{"formula": "C14H20N6O8S2Zn", "sg": "P-1, No. 2", "xc": "r2SCAN+rVV10 shifted to the HSE06 gap", "refractive index at 589 nm (at 16° from a)": 1.58, "refractive index at 589 nm (at 29° from b)": 1.91, "refractive index at 589 nm (at 31° from c)": 2.38}
{"formula": "C24H32N6O2S4", "sg": "P-1, No. 2", "xc": "r2SCAN+rVV10 shifted to the HSE06 gap", "refractive index at 589 nm (at 47° from c)": 1.76, "refractive index at 589 nm (at 33° from b)": 1.94, "refractive index at 589 nm (at 33° from a)": 2.47}
{"formula": "LiCd2InS4", "sg": "I-42m, No. 121", "xc": "r2SCAN shifted to the HSE06 gap", "refractive index at 589 nm (across c)": 2.34, "refractive index at 589 nm (along c)": 2.35}
{"formula": "AgAuBi8", "sg": "C222, No. 21", "xc": "BEEF-vdW", "refractive index at 589 nm": 2.607, "refractive index at 193 nm": 0.694, "extinction coefficient at 193 nm": 1.784}
{"formula": "C9H12OS5", "sg": "P-1, No. 2", "xc": "r2SCAN+rVV10 shifted to the HSE06 gap", "refractive index at 589 nm (at 57° from b)": 1.80, "refractive index at 589 nm (at 23° from a)": 2.05, "refractive index at 589 nm (at 41° from b)": 2.26}
{"formula": "KBiVCl6", "sg": "P-31c, No. 163", "xc": "r2SCAN+U+rVV10 shifted to the HSE06 gap", "refractive index at 589 nm (across c)": 1.93, "refractive index at 589 nm (along c)": 1.86}
{"formula": "LiFeGe2O6", "sg": "C2/c, No. 15", "xc": "r2SCAN+U shifted to the HSE06 gap", "refractive index at 589 nm (along c)": 1.90, "refractive index at 589 nm (along b)": 1.93, "refractive index at 589 nm (perpendicular to the bc plane)": 1.93}
{"formula": "RbNi4(PO4)3", "sg": "Pnnm, No. 58", "xc": "r2SCAN+U shifted to the HSE06 gap", "refractive index at 589 nm (along a)": 1.74, "refractive index at 589 nm (along b)": 1.72, "refractive index at 589 nm (along c)": 1.74}
{"formula": "Tl2Co3Cl8", "sg": "C2/m, No. 12", "xc": "r2SCAN+U+rVV10 shifted to the HSE06 gap", "refractive index at 589 nm (along b)": 1.92, "refractive index at 589 nm (along c)": 1.93, "refractive index at 589 nm (perpendicular to the bc plane)": 1.99}
{"formula": "WMo3Te2Se6", "sg": "P-6m2, No. 187", "xc": "r2SCAN+rVV10 shifted to the HSE06 gap", "refractive index at 589 nm (across c)": 4.74, "refractive index at 589 nm (along c)": 3.66}
{"formula": "Cs2TcF7", "sg": "C2/c", "xc": "r2SCAN shifted to the HSE06 gap", "refractive index at 589 nm (at 3° from a)": 1.58, "refractive index at 589 nm (along b)": 1.63, "refractive index at 589 nm (nearly perpendicular to the ab plane)": 1.63}
{"formula": "PbSe", "sg": "Cm, No. 8", "xc": "r2SCAN+rVV10 shifted to the HSE06 gap", "refractive index at 589 nm (at 8° from a)": 4.21, "refractive index at 589 nm (along b)": 4.47, "refractive index at 589 nm (nearly perpendicular to the ab plane)": 4.83, "experiment": "PbSe (NaCl-type, Fm-3m): refractive index 4.54 (at 6000 nm)"}
{"formula": "KMnP", "sg": "P4/nmm, No. 129", "xc": "r2SCAN shifted to the HSE06 gap", "refractive index at 589 nm (across c)": 3.44, "refractive index at 589 nm (along c)": 2.82}
{"formula": "K2LiNpSe4", "sg": "P2/m", "xc": "r2SCAN+rVV10 shifted to the HSE06 gap", "refractive index at 589 nm (at 42° from c)": 2.29, "refractive index at 589 nm (along b)": 2.46, "refractive index at 589 nm (at 25° from a)": 2.83}
{"formula": "IrPSe", "sg": "Pbca, No. 61", "xc": "r2SCAN shifted to the HSE06 gap", "refractive index at 589 nm (along a)": 4.02, "refractive index at 589 nm (along b)": 3.98, "refractive index at 589 nm (along c)": 4.02}
{"formula": "C19H19NS", "sg": "P21, No. 4", "xc": "r2SCAN+rVV10 shifted to the HSE06 gap", "refractive index at 589 nm (at 26° from c)": 1.75, "refractive index at 589 nm (at 28° from a)": 1.76, "refractive index at 589 nm (along b)": 2.01}
{"formula": "Zn4AsNBr2", "sg": "I-4, No. 82", "xc": "r2SCAN shifted to the HSE06 gap", "refractive index at 589 nm (across c)": 2.53, "refractive index at 589 nm (along c)": 2.46}
{"formula": "BaSm2Ti3O10", "sg": "Cmcm, No. 63", "xc": "r2SCAN shifted to the HSE06 gap", "refractive index at 589 nm (along a)": 2.18, "refractive index at 589 nm (along b)": 2.22, "refractive index at 589 nm (along c)": 2.20}
{"formula": "ordered SnTe0.2Se0.8", "sg": "I4, No. 79", "xc": "r2SCAN shifted to the HSE06 gap+SOC", "refractive index at 589 nm (across c)": 5.18, "refractive index at 589 nm (along c)": 4.27}
{"formula": "TlY2F7", "sg": "Cmmm, No. 65", "xc": "r2SCAN shifted to the HSE06 gap", "refractive index at 589 nm (along a)": 1.57, "refractive index at 589 nm (along b)": 1.58, "refractive index at 589 nm (along c)": 1.57}
{"formula": "SrLaAuSeS2", "sg": "Cmcm, No. 63", "xc": "r2SCAN+rVV10 shifted to the HSE06 gap", "refractive index at 589 nm (along a)": 2.82, "refractive index at 589 nm (along b)": 2.74, "refractive index at 589 nm (along c)": 2.78}
{"formula": "C15H13MnN2O4", "sg": "P-1, No. 2", "xc": "r2SCAN+rVV10 shifted to the HSE06 gap", "refractive index at 589 nm (at 39° from c)": 1.76, "refractive index at 589 nm (nearly perpendicular to the ac plane)": 2.04, "refractive index at 589 nm (at 47° from a)": 2.12}
{"formula": "C9H8Cl3NO2", "sg": "P-1, No. 2", "xc": "r2SCAN+rVV10 shifted to the HSE06 gap", "refractive index at 589 nm (at 12° from b)": 1.58, "refractive index at 589 nm (at 45° from a)": 1.87, "refractive index at 589 nm (at 23° from c)": 1.98}
{"formula": "EuCrO4(OH)", "sg": "P21/c", "xc": "r2SCAN shifted to the HSE06 gap", "refractive index at 589 nm (along b)": 2.07, "refractive index at 589 nm (at 10° from a)": 2.09, "refractive index at 589 nm (nearly perpendicular to the ab plane)": 2.13}